With ωB97X, we obtain for Cu3AgTiTe4 (space group I222, orthorhombic) a theoretical band-gap energy of 5.4 eV.